At the DFT-r2SCAN level, V3MoRh4 [Pmma, orthorhombic] shows a D(EF) of 0.91 per eV per atom.
At the DFT-r2SCAN level, Ca3Mg7Rh4 [C2/m, monoclinic] shows a D(EF) of 0.35 per eV per atom.
At the DFT-r2SCAN level, Sc3Rh2Ga9 [Immm] shows a D(EF) of 0.31 per eV per atom.
At the DFT-r2SCAN level, Sr2Zn17 [R-3m, rhombohedral] shows a D(EF) of 0.32 per eV per atom.
According to DFT-r2SCAN, TiNi7Sb2As2 [I4/mmm, tetragonal] has a D(EF) of 0.39 per eV per atom.
At the DFT-r2SCAN level, Y4Au5In [P4/mmm, tetragonal] shows a D(EF) of 0.55 per eV per atom.
According to DFT-r2SCAN, Y2Co3Sn5 [Cmc21, orthorhombic] has a D(EF) of 0.55 per eV per atom.
At the DFT-r2SCAN level, Tb3Ni13B2 [P6/mmm, hexagonal] shows a D(EF) of 0.52 per eV per atom.
According to DFT-r2SCAN, AlSnP14 [Pnma, orthorhombic] has a D(EF) of 0.26 per eV per atom.
At the DFT-r2SCAN level, SrAg2In [Pnma, orthorhombic] shows a D(EF) of 0.33 per eV per atom.
According to DFT-r2SCAN, V5Mn6Ge [Cmmm, orthorhombic] has a D(EF) of 0.39 per eV per atom.
According to DFT-r2SCAN, Gd2ThP3 [Immm, orthorhombic] has a D(EF) of 0.28 per eV per atom.
According to DFT-r2SCAN, Ni2Rh3Pt [C2/m, monoclinic] has a D(EF) of 1.16 per eV per atom.
According to DFT-r2SCAN, Ba2YB18 [P4/mmm, tetragonal] has a D(EF) of 0.054 per eV per atom.
At the r2SCAN+rVV10 level, AgSn2Sb2 [C2/m, monoclinic] shows a D(EF) of 0.33 per eV per atom.
At the DFT-r2SCAN level, Mg2Ni2Ga [Immm] shows a D(EF) of 0.44 per eV per atom.
At the DFT-r2SCAN level, BaRh2Ga [R-3m, rhombohedral] shows a D(EF) of 0.78 per eV per atom.
According to r2SCAN+rVV10, Ta3NbS8 [R-3m] has a D(EF) of 0.50 per eV per atom.
At the DFT-r2SCAN level, TiCoIrPt [Pmmm, orthorhombic] shows a D(EF) of 0.40 per eV per atom.
At the DFT-r2SCAN level, Co5PdPt2 [I4/mmm, tetragonal] shows a D(EF) of 0.94 per eV per atom.
According to DFT-r2SCAN, ScNiPtIn [F-43m, cubic] has a D(EF) of 0.46 per eV per atom.
At the DFT-r2SCAN level, SrPt2Ga5 [Immm] shows a D(EF) of 0.26 per eV per atom.
At the DFT-r2SCAN level, MgZrCuAg [F-43m, cubic] shows a D(EF) of 0.41 per eV per atom.
According to DFT-r2SCAN, Ta2Ni3Pd4 [C2/m, monoclinic] has a D(EF) of 0.55 per eV per atom.